ordered Ga0.5Al1.5S3 [Cm, no. 8] by GGA-PBEsol (remark: doubtful) → harmonic average of the effective mass of holes over crystal directions 0.729 m_0